Calculated properties

Within time-dependent LDA, RuOsB₄ in No. 25 is found to have an energy loss at the strongest EEL peak by time-dependent density functional theory of 28.0 eV.
RbLi₂P in No. 59 was studied in time-dependent LDA, where its energy loss at the strongest EEL peak by time-dependent density functional theory equals 10.2 eV.